DFT results

Formula & Space group & Method & Frohlich constant for electrons & Electron polaron binding energy [meV] & Electron polaron effective mass [m₀] & Averaged LO-phonon energy ELO [meV] \\
\hline
LiH3As2O7 & C2/m & r²SCAN & 2.06 & 166 & 0.82 & 79 \\
InLaBa3S6 & R-3c, No. 167 & r2SCAN+rVV10 and r2SCAN & 1.65 & 56 & 0.64 & 33 \\